First-principles data

Compound & Symmetry & Case & Functional & Change in volume [%] \\
\hline
ZnV2O4 & I41/amd & at 6 GPa & GGA-PBEsol & -2.834 \\
Si$_7$C & P$\bar{4}$m2, tetragonal & pressure: 15 GPa & r²SCAN & -10.30 \\
Mg2HgZn2O5 & R3m & at 12 GPa & r²SCAN & -7.771 \\
Cd5HgS5Te & P3m1 & at 2 GPa & r²SCAN & -3.305 \\